At the HSE level, GdAu2Si2 (I4/mmm) (remark: other calculations of this phase find no net moment) shows a total magnetic moment of 7.04 μB/formula unit.

At the r2SCAN+rVV10 level, Rb₂SnSrTe₄ (#121) shows a total magnetic moment of 0.00 μB/formula unit.

According to r²SCAN, CoCuGe₂Mn (#51) has a total magnetic moment of 0.00 μB/formula unit.

At the r2SCAN+rVV10 level, In₄S₅ (#12) shows a total magnetic moment of 0.00 μB/formula unit.

According to GGA-PBE, AlB2-type B₂Cr (remark: other calculations of this phase find no net moment) has a total magnetic moment of 1.20 μB/formula unit.

According to r²SCAN, Ir₂RhSr₂ (#71) has a total magnetic moment of 0.00 μB/formula unit.

According to r2SCAN+rVV10, Al₃Co₂Cu₄Pt (#156) (remark: another spin order may be lower) has a total magnetic moment of 3.33 μB/formula unit.

At the r²SCAN level, AsNaNb₂O₈ (#14) shows a total magnetic moment of 0.00 μB/formula unit.

At the r²SCAN level, ScMgNi5 (P3m1) (remark: the magnetic order is undecided) shows a total magnetic moment of 1.15 μB/formula unit.

According to WC, La2Fe2O3S2 (I4/mmm) (remark: other calculations of this phase find no net moment) has a total magnetic moment of 7.98 μB/formula unit.

At the r²SCAN level, AuCa₅Ga₂ (#140) shows a total magnetic moment of 0.00 μB/formula unit.

According to r2SCAN+U, MgFeAlO4 (P4122) has a total magnetic moment of 0.00 μB/formula unit.